Simulation summary

[r2SCAN+D4] trigonal Ge2As2Te5 (space group P-3m1): unit cell volume (Z = 1) = 246.8 Å³, volume per atom = 27.42 Å³
[r²SCAN] monoclinic Mg2Cu2Si (space group C2/c): unit-cell volume = 306.4 Å³, number of atoms in the cell = 20
[r²SCAN] hexagonal La3AgGa3Ge2 (space group P-62m): unit cell volume = 209.9 Å³, number of atoms in the cell = 9
[r²SCAN] monoclinic La6Ni2Ir (space group P21/c): unit cell volume = 543.4 Å³, number of atoms in the cell = 18
[SevenNet-l3i5 (machine-learned potential)] cubic Nb3In (space group Pm-3n): unit cell volume (Z = 2) = 152.3 Å³
[SevenNet-0+D3(BJ) (machine-learned potential)] SrCaPd2O6 (space group Amm2) (remark: doubtful: it relaxed to a cell whose proportions differ from the given one's by over 8%): unit cell volume = 236.1 Å³, number of formula units Z = 2
[r2SCAN+U] triclinic Li2MnNpO6 (space group P1): unit cell volume = 109.5 Å³, number of formula units Z = 1, volume per atom = 10.95 Å³
[r²SCAN] orthorhombic Ti2Ni8IrPtAl4 (space group Cmm2): unit cell volume = 397.1 Å³, number of atoms in the cell = 32
[r²SCAN] Re2NiAl2 (space group I4/mmm): unit cell volume (Z = 2) = 132.5 Å³
[PET-OMat-S (machine-learned potential)] NbWIrCu (space group Pmm2): cell volume = 60.69 Å³, number of formula units Z = 1
[r²SCAN] cubic BaIrSi (space group P213): unit cell volume = 292.9 Å³, number of atoms in the cell = 12, volume per atom = 24.41 Å³
[r2SCAN+rVV10] monoclinic PbGa2PaBr8 (space group P2/m): cell volume = 425.8 Å³, number of atoms in the cell = 12
[mBEEF] tetragonal Ru2CoNiAl4 (space group P4mm): volume of the unit cell (Z = 1) = 98.51 Å³, volume per atom = 12.31 Å³
[r²SCAN] tetragonal YNi2Ge2 (space group I4/mmm): unit-cell volume (Z = 2) = 159.0 Å³
[SevenNet-0 (machine-learned potential)] HfZr2TiO8 (space group C222): unit-cell volume = 335.1 Å³, number of formula units Z = 2, volume per atom = 13.96 Å³
[r²SCAN] tetragonal TiTa2Pd (space group P4mm): unit cell volume = 67.32 Å³, number of formula units Z = 1
[r2SCAN+rVV10] monoclinic AgMo6Te6 (space group C2/m): conventional cell volume (26 atoms) = 652.1 Å³
[LDA] tetragonal BeMgSe2 (space group I-42d): conventional cell volume = 327.2 Å³, number of atoms in the cell = 16
[r²SCAN] beta-Li3PS4: volume of the conventional unit cell = 651.5 Å³, number of formula units Z = 4
[r2SCAN+SOC] monoclinic La3In2Ga2 (space group C2/m): cell volume = 404.2 Å³, number of atoms in the cell = 14
[PBE] cubic YbAg3 (space group Pm-3m): unit cell volume = 85.04 Å³, number of atoms in the cell = 4, volume per atom = 21.26 Å³
[OFR2] trigonal Nb2CuCS2 (space group P3m1): unit cell volume (6 atoms) = 86.97 Å³
[LDA] triclinic Ba2CuAgO8 (space group P1): volume of the unit cell = 169.3 Å³, number of formula units Z = 1
[r²SCAN] monoclinic HgZn2CdTe4 (space group Pm): unit-cell volume = 254.1 Å³, number of formula units Z = 1
[HSE06] hexagonal SrAuBi (space group P-6m2): cell volume = 92.40 Å³, number of atoms in the cell = 3
[PBEsol] monoclinic Ag2CuAlTe4 (space group C2): unit cell volume (16 atoms) = 453.8 Å³
[r²SCAN] monoclinic NaAlP (space group C2/m): volume of the conventional unit cell = 258.6 Å³, number of formula units Z = 4
[PBEsol] K2LiYI6 (space group Fm-3m): unit-cell volume (Z = 4) = 1604 Å³
[LDA] TaW (space group Cmmm): cell volume (Z = 2) = 64.69 Å³, volume per atom = 16.17 Å³
[LDA] tetragonal FeNi3GaAl3 (space group P4mm): unit cell volume (8 atoms) = 90.92 Å³, volume per atom = 11.36 Å³
[EAM (force field)] L12 Pd3Pt (space group Pm-3m): cell volume (4 atoms) = 58.51 Å³, volume per atom = 14.63 Å³
[LDA] cubic Li2PtIn (space group F-43m): unit cell volume (Z = 4) = 239.2 Å³, volume per atom = 14.95 Å³